{"compound": "BaBe(PO4)F", "space_group": "#9", "method": "r²SCAN", "magnetic moment per formula unit [μB]": 0.00}
{"compound": "Hf2C", "space_group": "#164", "method": "LDA", "magnetic moment per formula unit [μB]": 0.00}
{"compound": "ScTi2Fe2Si3", "space_group": "#63", "method": "PBE", "magnetic moment per formula unit [μB]": 0.00}
{"compound": "Hf3Sn", "space_group": "#139", "method": "r²SCAN+rVV10", "magnetic moment per formula unit [μB]": 0.00}
{"compound": "Na2CoNiO4", "space_group": "Pc", "method": "r²SCAN", "remark": "another spin order may be lower", "magnetic moment per formula unit [μB]": 7.00}
{"compound": "Nd2BiO2", "space_group": "#139", "method": "r²SCAN", "remark": "4f moments left out", "magnetic moment per formula unit [μB]": 0.00}
{"compound": "Lu2BeO4", "space_group": "#227", "method": "r²SCAN", "magnetic moment per formula unit [μB]": 0.00}
{"compound": "Cu2AlFeS4", "space_group": "#82", "method": "N12-SX", "remark": "another spin order may be lower", "magnetic moment per formula unit [μB]": 5.00}
{"compound": "SiHTe", "space_group": "R-3", "method": "r²SCAN", "magnetic moment per formula unit [μB]": 0.00}
{"compound": "YMgReN4", "space_group": "P4122", "method": "HSEsol", "magnetic moment per formula unit [μB]": 0.00}
{"compound": "TiMnMo", "space_group": "#74", "method": "r²SCAN", "remark": "doubtful; another spin order may be lower", "magnetic moment per formula unit [μB]": 1.23}
{"compound": "SrV4O10", "space_group": "#2", "method": "r²SCAN+U", "remark": "the magnetic order is undecided", "magnetic moment per formula unit [μB]": 2.00}
{"compound": "Eu2BeSi3", "space_group": "#194", "method": "r²SCAN", "magnetic moment per formula unit [μB]": 0.00}
{"compound": "perovskite strontium hafnium sulfide", "method": "r²SCAN+rVV10", "magnetic moment per formula unit [μB]": 0.00}
{"compound": "La4Al3", "space_group": "I4/mmm", "method": "r²SCAN", "remark": "the magnetic order is undecided", "magnetic moment per formula unit [μB]": 0.00}
{"compound": "InCoO3", "space_group": "#221", "method": "PBEsol", "remark": "another spin order may be lower", "magnetic moment per formula unit [μB]": 1.47}